Calculated properties

| compound | space group | method | remark | result | measured |
|---|---|---|---|---|---|
| monoclinic BaIn<sub>2</sub>As<sub>2</sub> | P2<sub>1</sub>/m | r2SCAN+rVV10 | - | band-gap shift per unit pressure 43.6 meV/GPa; theoretical band gap volume deformation potential -1.77 eV; theoretical volume deformation potential of the minimum direct band gap -2.01 eV; bulk modulus 40.5 GPa | - |
| rhombohedral CaNiSc<sub>4</sub>O<sub>8</sub> | R3m | r2SCAN+U | - | band-gap shift per unit pressure -6.2 meV/GPa; theoretical band gap volume deformation potential 0.95 eV; theoretical volume deformation potential of the minimum direct band gap 0.84 eV; d ln μ/d ln V of the magnetic moment μ 0.01; bulk modulus 153 GPa | - |
| rhombohedral CaAl<sub>2</sub>As<sub>2</sub>O<sub>7</sub> | R32 | r2SCAN meta-GGA | - | band-gap shift per unit pressure -16.8 meV/GPa; theoretical band gap volume deformation potential 1.23 eV; theoretical volume deformation potential of the minimum direct band gap 0.34 eV; bulk modulus 73.6 GPa | - |
| monohydrocalcite (CaCO<sub>3</sub>·H<sub>2</sub>O) | - | r2SCAN+rVV10 | - | band-gap shift per unit pressure 129 meV/GPa; theoretical band gap volume deformation potential -7.48 eV; theoretical volume deformation potential of the minimum direct band gap -7.69 eV; bulk modulus 57.8 GPa | - |
| hexagonal TiS<sub>2</sub> | P6<sub>3</sub>/mmc | r2SCAN+rVV10 | - | band-gap shift per unit pressure -92.9 meV/GPa; theoretical band gap volume deformation potential 2.27 eV; theoretical volume deformation potential of the minimum direct band gap 0.38 eV; bulk modulus 24.4 GPa | TiS2 (P-3m1): bulk modulus 45.9 GPa |
| monoclinic RbC<sub>2</sub>O<sub>2</sub> | C2/m | r2SCAN meta-GGA | - | band-gap shift per unit pressure -42.4 meV/GPa; theoretical band gap volume deformation potential 0.77 eV; theoretical volume deformation potential of the minimum direct band gap 0.43 eV; bulk modulus 18.1 GPa | - |
| LiSrAlF6 | P-31c | r2SCAN meta-GGA | - | band-gap shift per unit pressure 89.3 meV/GPa; theoretical band gap volume deformation potential -5.90 eV; theoretical volume deformation potential of the minimum direct band gap -5.91 eV; bulk modulus 66.1 GPa | - |
| orthorhombic BaSm<sub>2</sub>O<sub>4</sub> | Pnma | r2SCAN meta-GGA | 4f levels left out | band-gap shift per unit pressure -0.2 meV/GPa; theoretical band gap volume deformation potential 0.02 eV; theoretical volume deformation potential of the minimum direct band gap 0.02 eV; bulk modulus 110 GPa | - |
| monoclinic Ca<sub>2</sub>ZnN<sub>2</sub> | C2/m | r2SCAN meta-GGA | - | band-gap shift per unit pressure -14.2 meV/GPa; theoretical band gap volume deformation potential 0.88 eV; theoretical volume deformation potential of the minimum direct band gap 0.88 eV; bulk modulus 62.0 GPa | - |
| tetragonal ordered Mg<sub>0.25</sub>Cd<sub>0.25</sub>Zn<sub>0.5</sub>Se | I-42m | r2SCAN+rVV10 | - | band-gap shift per unit pressure 61.6 meV/GPa; theoretical band gap volume deformation potential -3.65 eV; theoretical volume deformation potential of the minimum direct band gap -3.65 eV; bulk modulus 59.3 GPa | - |
| monoclinic Cu<sub>5</sub>(SeO<sub>3</sub>)<sub>4</sub>Cl<sub>2</sub> | P2<sub>1</sub>/c | r2SCAN meta-GGA | - | band-gap shift per unit pressure -27.0 meV/GPa; theoretical band gap volume deformation potential 0.94 eV; theoretical volume deformation potential of the minimum direct band gap 0.94 eV; d ln μ/d ln V of the magnetic moment μ 0.03; bulk modulus 35.0 GPa | - |
| chervetite (Pb<sub>2</sub>V<sub>2</sub>O<sub>7</sub>) | - | r2SCAN meta-GGA | - | band-gap shift per unit pressure -34.6 meV/GPa; theoretical band gap volume deformation potential 1.59 eV; theoretical volume deformation potential of the minimum direct band gap 1.42 eV; bulk modulus 46.0 GPa | - |